Calculated properties

TiNbO4 in P-4m2; MACE-MPA-0 (machine-learned potential); unit cell volume (6 atoms) 64.53 Å³
Mo2AsP in Imm2; SevenNet-0 (machine-learned potential); unit cell volume (8 atoms) 127.3 Å³
MoFeGaC in P-3m1; DFT-r2SCAN; cell volume V 95.68 Å³; number of formula units Z 2
WC-type molybdenum monocarbide; MS2; conventional cell volume (2 atoms) 20.49 Å³